Calculated properties

[DFT-r2SCAN] CaYRu2Si4 in Pm: energy above hull = 16 meV/atom, cohesive energy = 5.48 eV/atom, states at Fermi level = 0.33 per eV per atom, unenhanced Sommerfeld coefficient = 6.16 mJ/(mol K²), density = 5.16 g/cm³
[a learned potential, harmonic, on a structure that the potential relaxed and DFT didn't] Ba₃BiBr₂ in Immm: ratio of the lowest phonon gap's upper edge to its lower (1 if there is no gap) by a learned potential = 1, zero-point energy by a learned potential = 14.7 meV per atom, vibrational entropy at 298 K by a learned potential = 306.0 J/(mol K)
[PBEsol+DMFT] TaZrMn₄ in F4̄3m, on the lattice of HfZrMn4: electronic heat capacity coefficient γ = 54.882 mJ/(mol K²)
[DFT-r2SCAN] Sr₃TcN₃ in R3̄: energy above hull = 0.0 meV/atom, cohesive energy = 4.57 eV/atom, states at Fermi level = 0.15 per eV per atom, unenhanced Sommerfeld coefficient = 2.45 mJ/(mol K²), density = 5.02 g/cm³